1. KMg4Bi3 in Cmcm, no. 63: PBE unit-cell volume (32 atoms) 1046 Å³, volume per atom 32.68 Å³
2. Sc2BrCl2 in C2/m, no. 12: r2SCAN+rVV10 unit-cell volume (20 atoms) 466.6 Å³, volume per atom 23.33 Å³
3. Cs2Rb2KCuP2 in R-3m, no. 166: PBEsol cell volume (hexagonal axes) 784.0 Å³, number of atoms in the cell 24, volume per atom 32.67 Å³
4. K in R-3m, no. 166: PBEsol unit cell volume (hexagonal axes, 9 atoms) 639.5 Å³
5. Li2AuAs in P3121: r2SCAN unit-cell volume 218.4 Å³, number of formula units Z 3, volume per atom 18.20 Å³
6. LaNi2Si2 in I4/mmm, no. 139: PET-MAD-S 1.6 (machine-learned potential) unit-cell volume (Z = 2) 161.8 Å³
7. K2TeI4 in P4/mmm, no. 123: r2SCAN cell volume V 320.8 Å³, number of atoms in the cell 7
8. NaNbO3 in R3m, no. 160: MACE-MPA-0 (machine-learned potential) unit cell volume (hexagonal axes, Z = 3) 196.8 Å³
9. VMoRhIr in Pmmm, no. 47: r2SCAN cell volume V 56.32 Å³, number of formula units Z 1, volume per atom 14.08 Å³
10. Sn4GeS4Se6 in Cm: PET-MAD-S 1.6+D3(BJ) (machine-learned potential) unit cell volume (30 atoms) 725.9 Å³
11. SrZnInCd2 in C2: PBEsol unit-cell volume 243.0 Å³, number of atoms in the cell 10, volume per atom 24.30 Å³
12. Nb5N6 in P63/mcm: PET-OMat-S (machine-learned potential) volume of the unit cell (22 atoms) 250.7 Å³
13. CaTi2Au3 in P4/mmm, no. 123: SevenNet-0 (machine-learned potential) cell volume V (Z = 1) 116.8 Å³
14. AgAlSnTe4 in I-4, no. 82: r2SCAN+rVV10 conventional cell volume 461.7 Å³, number of atoms in the cell 14, volume per atom 32.98 Å³
15. La2Cu2Si in C2/m, no. 12: r2SCAN unit cell volume (20 atoms) 463.4 Å³
16. Y5Cu4Ga in P4/mmm, no. 123: r2SCAN volume of the conventional unit cell 211.8 Å³, number of formula units Z 1, volume per atom 21.18 Å³
17. marcasite RhN2: PBEsol unit cell volume 54.30 Å³, number of formula units Z 2
18. Sn2S2SeTe in P3m1, no. 156: PBE+D3(BJ) conventional cell volume (6 atoms) 150.6 Å³
19. Au2MnSiSe4 in I-42m, no. 121: PBEsol conventional cell volume (16 atoms) 378.8 Å³
20. HfMn2O6 in P-31m: r2SCAN (remark: not the ground state) volume of the unit cell 92.08 Å³, number of formula units Z 1
21. NiAgAl3 in P3m1, no. 156: PBE volume of the unit cell (5 atoms) 79.42 Å³, volume per atom 15.88 Å³
22. AlGaSb2 in P3m1, no. 156: PET-MAD-S 1.6 (machine-learned potential) unit-cell volume 233.8 Å³, number of formula units Z 2
23. Cd5S4Se in R3m, no. 160: PET-OMAD-S (machine-learned potential) cell volume V (hexagonal axes, 30 atoms) 761.6 Å³
24. monoclinic Ga2O3: r2SCAN unit-cell volume 210.1 Å³, number of formula units Z 4